1. Pb3Ca2O8 in No. 12: DFT-r2SCAN volume 15.3 Å³ per atom
2. Au8Ag2Ta in No. 71: DFT-r2SCAN volume 18.4 Å³ per atom